Calculated properties

crystal; symmetry; system; method; remark; result
Na₂PtIr₂S₆; C2/m, monoclinic; -; r2SCAN meta-GGA; -; distance to the next valence band 0.15 eV
Au₃Ag; Pmm2, orthorhombic; at 1.5 GPa; PET-OMat-S (machine-learned potential); without LO-TO splitting; highest zone-center phonon 148 cm-1
NbWSi; Pnma, orthorhombic; -; r2SCAN meta-GGA; -; "interband ε2 (3 eV) 18; interband ε2 (5 eV) 11"
SrMgAuGe₂; I4̄m2, tetragonal; -; r2SCAN meta-GGA; -; "mean Bader basin volume (Sr) 19.1 Å³; mean Bader basin volume (Mg) 6.6 Å³; mean Bader basin volume (Au) 28.6 Å³; mean Bader basin volume (Ge) 27.1 Å³"